* orthorhombic La₄CS₂ [Cmmm]: SevenNet-l3i5 (machine-learned potential) minimum optical phonon frequency ω_min at the Γ point (imaginary modes negative) 70.19 cm⁻¹
* rhombohedral Sc₂(CN₂)₃ [R3̄c]: HSE06 magnetic moment per atom 0.00 Bohr magnetons per atom
* orthorhombic K₅OBrCl₂ [Immm]: r²SCAN+rVV10 formation energy per atom -1.84 eV per atom
* film of PdS₂(001) on LaN(100): r²SCAN+rVV10 with HSE06 band edges valence band offset (PdS₂ relative to LaN) -0.41 eV, conduction band offset (PdS₂ relative to LaN) -0.15 eV